chalcopyrite AgGaSe2 (space group I-42d) / HSE06 hybrid DFT / cell volume V 401.2 Å³ / number of atoms in the cell 16 / volume per atom 25.07 Å³